Simulation summary

r²SCAN+rVV10 with HSE06 band edges run on Sr2AlGeP [P21/m], La on Sr's site, site 2e at 0.23 0.25 0.96, in the growth that favours it most finished: formation energy E_f of the defect with charge +1 for a Fermi level at the top of the valence band = -0.14 eV, formation energy E_f of the defect with charge 0 for a Fermi level at the top of the valence band = 0.53 eV